{"compound": "PdNiGeSi", "space_group": "Pmn21, orthorhombic", "method": "r2SCAN meta-GGA", "cell volume (8 atoms) [Å³]": 112.7}
{"compound": "Ru2CoNi2Si10", "space_group": "R3m, rhombohedral", "method": "vdW-DF-C09", "cell volume (hexagonal axes, 45 atoms) [Å³]": 626.1}
{"compound": "Ge3Si", "space_group": "R3m", "method": "GFN1-xTB (tight binding)", "cell volume (hexagonal axes) [Å³]": 284.8, "number of formula units Z": 3}
{"compound": "Nb2Os3Sn2", "space_group": "R3m, rhombohedral", "method": "DFT (PBEsol)", "cell volume (hexagonal axes) [Å³]": 368.9, "number of atoms in the cell": 21, "volume per atom [Å³]": 17.56}